## Au1 Ba2 Zn3 [Fmmm]
r²SCAN results
elastic modulus c44: 12.2 GPa
elastic modulus c55: 7.7 GPa
elastic modulus c66: 8.0 GPa

## BiSb7 [Pm]
r²SCAN+rVV10 results
elastic modulus c11: 111 GPa
elastic modulus c12: 7.3 GPa
elastic modulus c13: 8.9 GPa
elastic modulus c22: 95.6 GPa
elastic modulus c23: 44.4 GPa
elastic modulus c33: 54.9 GPa

## Br2 Ca6 Cl1 N3 [P-3m1]
r²SCAN results
elastic modulus c11: 132 GPa
elastic modulus c12: 37.6 GPa
elastic modulus c13: 28.2 GPa
elastic modulus c33: 112 GPa
elastic modulus c44: 34.6 GPa
elastic modulus c14: -4.5 GPa

## Ta3Al2Si4 [C2]
r²SCAN results
elastic modulus c44: 112 GPa
elastic modulus c55: 100 GPa
elastic modulus c66: 149 GPa
elastic modulus c15: -3.8 GPa
elastic modulus c25: -2.4 GPa
elastic modulus c35: 5.0 GPa